formula; space group; system; functional; remark; result
MnFeIr2Co2In2; I222; -; PBEsol; -; "average DOS within approximately ±0.4 eV of the Fermi level 0.620 states/eV per atom; DOS spin polarization near EF 2.11 %; largest on-site spin moment 3.106 Bohr magnetons; E_rel (reference: P-4m2 ordering, 100% unlike pairs) 19.94 meV/atom"
In6SbPTe4; C2/m; -; OFR2; -; average DOS within approximately ±0.4 eV of the Fermi level 0.302 states/eV per atom
Sc3IrCuNiAl3; P-62m; on the lattice of Y3IrCuNiAl3; r²SCAN; -; average DOS within approximately ±0.4 eV of the Fermi level 0.778 states/eV per atom
TaVSn2Se8; P-1; -; r²SCAN+D3(BJ); doubtful: the average over energy may be far from the value at the Fermi level itself, and can even change the other way; average DOS within approximately ±0.4 eV of the Fermi level 0.364 states/eV per atom